DFT results

Within r²SCAN, GaFe4Hf (space group F-43m, No. 216) is found to have a unscreened plasma energy of free electrons of 3.29 eV, a lowest plasmon of 16.69 eV, a sunlight absorbed by an opaque piece of 40 %, a daylight through a 10 nm film of 22 % and a mean interband ε2 from 800 to 2500 nm of 53. PtRhP (space group Pcca, No. 54) was studied in r²SCAN, where its unscreened plasma energy of free electrons equals 4.74 eV, its least unscreened plasma energy over polarisations equals 4.31 eV, its lowest plasmon equals 21.57 eV, its sunlight absorbed by an opaque piece equals 44 %, its daylight through a 10 nm film equals 27 % and its width of hyperbolic range equals 0.00 eV.